First-principles data

| crystal | symmetry | functional | result |
|---|---|---|---|
| TlNbSe$_2$ (thallium niobium selenide) | P$\bar{6}$m2 | r2SCAN+rVV10 | volume of the conventional unit cell 90.56 Å³; number of formula units Z 1 |
| SnCdS2 | R-3m | PET-OMat-S (machine-learned potential) | volume of the conventional unit cell (hexagonal axes) 275.9 Å³; number of atoms in the cell 12; volume per atom 22.99 Å³ |